DFT results

tetragonal ZnAgLaF₆ (P4₂nm)
functional: r2SCAN
ρ_calc: 4.91 g/cm³

LaScNi2Al4 (Amm2)
functional: r2SCAN
ρ_calc: 4.783 g/cm³
mean NN distance: 2.513 Å
unit cell dimension a: 6.943 Å
unit-cell edge length b: 4.074 Å
c: 10.04 Å
mean distance d_avg of the 13 nearest atoms from the La site: 3.165 Å

simple cubic Bi (Pm-3m)
functional: r²SCAN+rVV10
absorptive part of the interband relative permittivity at 3 eV: 0.06
absorptive part of the interband relative permittivity at 5 eV: 0.04

orthorhombic HfCuNaS₃ (Cmcm)
functional: r²SCAN + spin-orbit coupling
magnitude of the valence-band spin splitting: 0.00 meV
spin-splitting parameter α of the valence band: 0.00 eV Å
magnitude of the conduction-band spin splitting: 0.00 meV
spin-splitting strength α in the conduction band: 0.00 eV Å

glassy Se₄₇Sb₃₁Ge₂₂
functional: r²SCAN+rVV10
remark: a learned potential made the glass
density d: 5.15 g/cm³

rhombohedral Ir₂RuY₄ (R3̄m), neutral antisite yttrium on the ruthenium sublattice, supercell size: 28 atoms, reference: pure elements
functional: r2SCAN
energy of formation: 1.95 eV

Ba2Au7In (P-4m2)
functional: HSE06
theoretical energy band gap: 0.00 eV

trigonal TaCoTe₂ (P3m1), positive charge carriers (holes)
functional: r²SCAN + spin-orbit coupling
remark: The undoped crystal's own electrons and holes change the coefficient by 10 μV/K or more up to 10¹⁹ per cm³ at 600 K and up to 10²⁰ at 900 K, and the second set's often at heavier doping and lower temperature too. Those values hang on the gap, and on giving electrons and holes the same relaxation time. r2SCAN usually makes a gap too narrow. HSE06 gives these bands a gap of 0.70 eV
Seebeck coefficient (1e+18 cm⁻³ doping, 300 K): 541 uV/K
Seebeck coefficient (1e+19 cm⁻³ doping, 300 K): 346 uV/K
Seebeck coefficient (1e+20 cm⁻³ doping, 300 K): 169 uV/K
Seebeck coefficient (1e+21 cm⁻³ doping, 300 K): 43 uV/K

monoclinic Ag₅YBa₂Se₆ (C2/m)
functional: r²SCAN+rVV10
shear modulus G: 21.0 GPa
modulus of elasticity: 55.8 GPa
Poisson's ratio: 0.33
ρ_calc: 6.46 g/cm³
hydrostatic bulk modulus: 52.0 GPa
elastic anisotropy index Aᵁ: 0.71

orthorhombic NiCuAg₈ (Cmmm), biaxially strained by +1.5% in the (001) plane
functional: PBEsol
lowest ω_opt(Γ) (< 0 if imaginary): 64.65 cm^-1

tetragonal RaBa₃SrO₉ (I4mm)
functional: r2SCAN
ρ_calc: 6.03 g/cm³
energy above the convex hull of competing phases: 26 meV atom⁻¹
cohesive energy of the solid: 4.66 eV per atom

monoclinic V₂MnAg₂SrO₈ (C2/c)
functional: r²SCAN+U
size of the bipolar splitting: 0.05 eV

cubic ZnNi₇ (Fm3̄m)
functional: PBEsol
B0: 218 GPa

monoclinic LiV₂O₅B (P2₁/c)
functional: r²SCAN+U
NN B–O separation: 1.33 Å
NN V–O separation: 1.90 Å
NN Li–O separation: 2.09 Å

monoclinic CsLaSe₂O₆ (C2/c)
functional: r2SCAN
n(Cs 5p) per atom summed over filled states: 6.0
DOS-weighted average of E − E_VBM over occupied Cs 5p states: -6.23 eV
n(La 5d) per atom summed over filled states: 1.1
DOS-weighted average of E − E_VBM over occupied La 5d states: -3.04 eV
n(La 4f) per atom summed over filled states: 0.2
DOS-weighted average of E − E_VBM over occupied La 4f states: -1.92 eV

LiSrScF6 (P-31c)
functional: r2SCAN
electric field gradient Vzz at Li: -0.045 ×10²¹ V/m²
quadrupole asymmetry parameter for lithium: 0.00
magnitude of CQ(Li): 0.044 MHz
highest-frequency Li NQR line: 0.022 MHz
electric field gradient Vzz at Sr: -2.86 ×10²¹ V/m²
quadrupole asymmetry parameter for strontium: 0.00

monoclinic GaAl₃N₂AsP (Cm)
functional: vdW-DF-cx
remark: doubtful: it includes the strain energy of another functional's geometry
Al₃GaN₂As₂–Al₃GaN₂P₂ mixing energy (Cmm2 endmembers as reference): 4.336 meV atom⁻¹

Fm-3m PbTe(110) on P3121 BaZnO2(10-10)
functional: r²SCAN+rVV10 with HSE06 band edges
VBM of PbTe relative to BaZnO₂: 2.06 eV
CBM of PbTe relative to BaZnO₂: -1.53 eV

tetragonal Cu₃SiSe₄ (I4̄2m)
functional: r2SCAN
mean atoms-in-molecules (AIM) charge on Cu: 0.46 e
mean atoms-in-molecules (AIM) charge on Si: 2.02 e
mean atoms-in-molecules (AIM) charge on Se: -0.85 e

orthorhombic CrO (Cccm)
functional: r²SCAN+U
average atomic basin volume of chromium from Bader analysis: 11.7 Å³
average atomic basin volume of oxygen from Bader analysis: 11.9 Å³

tetragonal RhTa (P4/mmm), constrained to the VRh lattice
functional: HSE06
lowest ω_opt(Γ) (< 0 if imaginary): 199.2 cm^-1

tetragonal MgAg₂GeSe₄ (I4̄)
functional: r2SCAN
formation enthalpy: -0.55 eV per atom

monoclinic BaGeS₂ (P2₁/c)
functional: r²SCAN+rVV10
energy above the ground-state hull: 101 meV atom⁻¹
cohesive energy of the solid: 4.53 eV per atom
ρ_calc: 4.25 g/cm³

wurtzite MgSe, under uniaxial strain of -0.75% in the [112̄0] direction
functional: PBEsol
volume: 26.1 Å³ per atom

monoclinic Al₃Ta₂ (C2/m)
functional: r2SCAN
volume: 16.4 Å³ per atom

bcc Cr
functional: OFR2
remark: in its own antiferromagnetic order
total magnetic moment per atom: 0.00 μ_B/atom

tetragonal TiLaAs (P4/nmm)
functional: r2SCAN
electric field gradient Vzz at As: 2.74 ×10²¹ V/m²
quadrupole asymmetry parameter for arsenic: 0.00
magnitude of CQ(As): 20.6 MHz
highest-frequency As NQR line: 10.3 MHz

orthorhombic CeNa₅S₄ (Immm)
functional: r²SCAN+rVV10
energy above the ground-state hull: 51 meV atom⁻¹
cohesive energy of the solid: 3.77 eV per atom
ρ_calc: 2.58 g/cm³

hexagonal Zr(0001)/tetragonal TmOI(001) junction
functional: r²SCAN+rVV10
minimum interfacial distance: 3.09 Å
interfacial dipole shift: 1.22 eV

cubic SnPdAu₂ (F4̄3m)
functional: r2SCAN
theoretical energy band gap: 0.00 eV

orthorhombic CuBaTe₂O₇ (Ama2), 600 K
functional: r2SCAN
median phonon mean free path for heat conduction: 16 nm
median vg of heat-carrying phonons: 2.6 km s⁻¹
thermal-conductivity-weighted median phonon lifetime: 5.4 ps

tetragonal GaZn₂LaGe (P4/nmm)
functional: r2SCAN
Fermi-level DOS projected onto Ge 4p orbitals (per eV per Ge atom): 0.095